Computed values

With r2SCAN meta-GGA, we obtain for a dilute As solute in GeNi2Si (P2_1/m) (remark: it replaces Si; with a chemical potential of -0.53 eV for the replaced atom) a ΔH_sol (elemental solute reference) of 0.07 eV.

Calculations on a dilute substitutional boron impurity at the silicon site in zirconium platinum silicide (ZrPtSi) (Pnma) with r2SCAN meta-GGA (remark: with a chemical potential of -1.29 eV for the replaced atom) yield a ΔH_sol (elemental solute reference) of 0.18 eV.

With r2SCAN meta-GGA, we obtain for a dilute Si solute in niobium aluminum carbide (Nb3Al2C) (P4_132) (remark: it replaces Al; with a chemical potential of -0.69 eV for the replaced atom) a ΔH_sol (elemental solute reference) of -0.50 eV.

Calculations on a dilute Sr solute in thallium europium sulfide (TlEuS2) (R-3m) with r²SCAN+rVV10 (remark: it replaces Tl; with a chemical potential of -0.63 eV for the replaced atom) yield a ΔH_sol (elemental solute reference) of -5.28 eV.